Calculated properties

| Formula | Symmetry | Theory | Conventional cell volume (24 atoms) [Å³] |
|---|---|---|---|
| Sr3RhSn2 | #62 | r2SCAN | 789.8 |